Computed values

## Ta3V2S8 [C2/m]
r2SCAN meta-GGA results
mean distance from V to its 6 nearest neighbours: 2.475 Å
mean distance from Ta to its 6 nearest neighbours: 2.486 Å